| Formula | Symmetry | Method | Result |
|---|---|---|---|
| KNa2Bi3 | #47 | r2SCAN+rVV10 | lowest of the three principal plasma energies 2.92 eV; total solar absorptance of a smooth, flat surface 36 %; plasmonic FOM (−Re ε/Im ε) at 555 nm 1.73; spectral reflectance at 555 nm 64 %; 555 nm reflectivity contrast between light polarizations 76 points |
| NaYCu2O4 | #11 | HSE06 | calculated lowest direct bandgap 3.38 eV |
| RbCuTiTe3 | #20 | HSE06 | calculated electronic band gap 1.40 eV |
| BaCuP | P63/mmc | r2SCAN+rVV10 | formation enthalpy -0.90 eV/atom |